First-principles data

| Compound | Symmetry | Method | Remark | Result | experiment |
|---|---|---|---|---|---|
| BaSe2 | I4/mmm | r2SCAN+rVV10 | - | energy above the hull (EAH) 78 meV atom⁻¹; atomisation energy per atom 4.11 eV/atom; density 5.05 g/cm^3 | BaSe2 (ThC2 type, C2/c): density = 4.94 g/cm³ (X-ray diffraction) |
| Au3Tm3Sb4 | I-43d | DFT-r2SCAN | 4f levels left out | energy above the hull (EAH) 0.0 meV atom⁻¹; density 11.15 g/cm^3; formation energy E_f calculated with spin–orbit coupling (SOC) -0.876 eV/atom | - |
| PbRa2O4 | I4/mmm | DFT-r2SCAN | - | energy above the hull (EAH) 0.0 meV atom⁻¹; atomisation energy per atom 4.57 eV/atom; density 9.16 g/cm^3; formation energy E_f calculated with spin–orbit coupling (SOC) -2.088 eV/atom | - |
| GaInSr2S5 | Cmc2_1 | DFT-r2SCAN | - | energy above the hull (EAH) 20 meV atom⁻¹; atomisation energy per atom 4.19 eV/atom; density 4.10 g/cm^3 | - |
| PtKCsS2 | Imm2 | r2SCAN+rVV10 | - | energy above the hull (EAH) 31 meV atom⁻¹; atomisation energy per atom 3.89 eV/atom; density 5.41 g/cm^3; formation energy E_f calculated with spin–orbit coupling (SOC) -1.080 eV/atom | - |
| IrSnSr2O6 | P2_1/c | DFT-r2SCAN | - | energy above the hull (EAH) 56 meV atom⁻¹; atomisation energy per atom 5.21 eV/atom; density 7.54 g/cm^3; formation energy E_f calculated with spin–orbit coupling (SOC) -2.124 eV/atom | - |
| ZnIn2CrF6 | I4/mmm | r2SCAN+U | - | energy above the hull (EAH) 99 meV atom⁻¹; density 5.20 g/cm^3 | - |
| PuHgRbTe3 | P2_1/m | r2SCAN+rVV10 | - | energy above the hull (EAH) 16 meV atom⁻¹; atomisation energy per atom 3.14 eV/atom; density 6.82 g/cm^3; formation energy E_f calculated with spin–orbit coupling (SOC) -0.993 eV/atom | - |
| Mn2CaAs2 | I4/mmm | DFT-r2SCAN | - | energy above the hull (EAH) 84 meV atom⁻¹; atomisation energy per atom 3.69 eV/atom; density 4.87 g/cm^3 | - |
| Ca4SiN4 | P-1 | DFT-r2SCAN | - | energy above the hull (EAH) 20 meV atom⁻¹; atomisation energy per atom 4.81 eV/atom; density 3.12 g/cm^3 | - |
| Rb2FrF3 | Immm | DFT-r2SCAN | - | energy above the hull (EAH) 15 meV atom⁻¹; density 5.05 g/cm^3; formation energy E_f calculated with spin–orbit coupling (SOC) -2.820 eV/atom | - |
| C7H5ClN4 | P-1 | r2SCAN+rVV10 | - | energy above the hull (EAH) 396 meV atom⁻¹; atomisation energy per atom 4.96 eV/atom; density 1.62 g/cm^3 | - |
| C16H20N2 | P21/c | r2SCAN+rVV10 | - | energy above the hull (EAH) 145 meV atom⁻¹; atomisation energy per atom 4.78 eV/atom; density 1.25 g/cm^3 | - |
| PdNaCsH2 | I4mm | DFT-r2SCAN | - | energy above the hull (EAH) 81 meV atom⁻¹; atomisation energy per atom 2.34 eV/atom; density 3.90 g/cm^3 | - |
| NaGeTaO5 | C2/c | DFT-r2SCAN | - | energy above the hull (EAH) 0.0 meV atom⁻¹; atomisation energy per atom 5.89 eV/atom; density 5.77 g/cm^3; formation energy E_f calculated with spin–orbit coupling (SOC) -2.501 eV/atom | - |
| CaMgZn2H8 | P-3 | DFT-r2SCAN | - | energy above the hull (EAH) 53 meV atom⁻¹; atomisation energy per atom 2.32 eV/atom; density 2.53 g/cm^3 | - |